First-principles data

Within DFT (r2SCAN), YTi2Te4 (C2/m, #12) is found to have a unit cell volume (14 atoms) of 401.4 Å³. Within DFT-PBEsol, Ca3IrZn2 (Pnma, #62) is found to have a cell volume V (Z = 4) of 593.3 Å³. Within DFT-PBE, LiMgAuSn (F-43m, #216) is found to have a unit-cell volume (Z = 4) of 309.9 Å³ and a volume per atom of 19.37 Å³. Cu2CoScO5 (C2/c) was studied in r2SCAN+U, where its unit-cell volume (Z = 8) equals 778.3 Å³. Within DFT (r2SCAN), WPt7 (Fm-3m, #225) is found to have a unit cell volume (Z = 4) of 489.4 Å³. Within PET-OMAD-S (machine-learned potential), Cs2NaInI6 (P4/mmm, #123) is found to have a unit-cell volume (Z = 1) of 437.4 Å³ and a volume per atom of 43.74 Å³. Within DFT-PBEsol, AuCu3-type GdSn3 (remark: not the ground state) is found to have a unit cell volume of 100.4 Å³, a number of atoms in the cell of 4 and a volume per atom of 25.10 Å³. Within SCAN+rVV10, SnGeSe2 (C2/m, #12) is found to have a unit cell volume of 194.4 Å³ and a number of formula units Z of 2. SnHfSSe3 (Cm, #8) was studied in rVV10, where its unit cell volume (12 atoms) equals 306.8 Å³ and its volume per atom equals 25.57 Å³. Within PET-OMAD-S+D3(BJ) (machine-learned potential), In2CS (P-4m2, #115) is found to have a unit cell volume (Z = 1) of 80.09 Å³. wurtzite InSb (P6_3mc, #186) was studied in PET-OMat-S+D3(BJ) (machine-learned potential), where its volume of the conventional unit cell (4 atoms) equals 140.5 Å³. KFeCl4 (Pnna) was studied in r2SCAN+U+rVV10, where its volume of the unit cell (Z = 4) equals 670.6 Å³ and its volume per atom equals 27.94 Å³. Within PET-OMat-S (machine-learned potential), In2SeS (Pmn2_1, #31) is found to have a cell volume of 222.9 Å³, a number of formula units Z of 2 and a volume per atom of 27.86 Å³. Na4AgTl3 (P-4m2, #115) was studied in DFT-PBE, where its cell volume (8 atoms) equals 210.8 Å³. α-CO was studied in rev-vdW-DF2, where its cell volume equals 168.4 Å³, its number of atoms in the cell equals 8 and its volume per atom equals 21.06 Å³. Cr2InCl6 (P-31m, #162) was studied in SevenNet-0 (machine-learned potential), where its unit cell volume (9 atoms) equals 251.0 Å³. Within r2SCAN+rVV10, FeCoRhSbAs4 (Pc) is found to have a cell volume of 1076 Å³, a number of formula units Z of 8 and a volume per atom of 16.81 Å³. GdMgPd2 (Fm-3m) was studied in DFT (r2SCAN), where its unit cell volume (16 atoms) equals 309.0 Å³. Within HSE06+D3(BJ), ZrSnSe4 (P2/m, #10) is found to have a unit-cell volume (6 atoms) of 149.0 Å³ and a volume per atom of 24.83 Å³. β′-MoO3 (P21/c) was studied in DFT (r2SCAN), where its cell volume equals 429.2 Å³ and its number of formula units Z equals 8. Within PBE+D3(BJ), HfSnS2Se2 (P2/m, #10) is found to have a cell volume V of 141.5 Å³, a number of formula units Z of 1 and a volume per atom of 23.58 Å³. Within DFT-PBE, w-BN is found to have a unit cell volume of 24.01 Å³, a number of formula units Z of 2 and a volume per atom of 6.003 Å³. Within hybrid DFT (HSE06), Cs4CrSeS3 (Cm) is found to have a volume of the conventional unit cell (18 atoms) of 694.7 Å³. ZnBr2 (I4_1/acd, #142) was studied in MACE-MPA-0 (a learned potential that was trained on PBE), at its own relaxed structure and not DFT's, where its unit cell volume equals 3472 Å³ and its number of formula units Z equals 32.